{"compound": "ZrGeSi4N8", "space_group": "Pm", "method": "PBEsol", "cell volume V (Z = 1) [Å³]": 165.6, "volume per atom [Å³]": 11.83}
{"compound": "CdHfO3", "space_group": "#148", "method": "MACE-MPA-0 (machine-learned potential)", "volume of the unit cell (hexagonal axes) [Å³]": 406.0, "number of formula units Z": 6}
{"compound": "ordered Ge0.2Sn0.8Se0.2Te0.8", "space_group": "#107", "method": "optB88-vdW", "volume of the unit cell [Å³]": 654.9, "number of atoms in the cell": 20}
{"compound": "Al3Mo2", "space_group": "Fmmm", "method": "SevenNet-l3i5 (machine-learned potential)", "volume of the unit cell [Å³]": 317.7, "number of formula units Z": 4}